{"formula": "monoclinic AgMn₄O₈", "sg": "Cm", "case": "temperature: 300", "xc": "HSE06", "share of the heat-carrying phonons' scattering that is by four-phonon collisions at 300 K by the Boltzmann equation in HSE06 [%]": 13.0, "free path beyond which half of the heat is carried at 300 K by the Boltzmann equation in HSE06 [nm]": 19.9}
{"formula": "rhombohedral GdYCu₂O₄", "sg": "R3̄m", "case": "temperature: 300", "xc": "HSE06", "share of the heat-carrying phonons' scattering that is by four-phonon collisions at 300 K by the Boltzmann equation in HSE06 [%]": 9.7, "free path beyond which half of the heat is carried at 300 K by the Boltzmann equation in HSE06 [nm]": 271.4}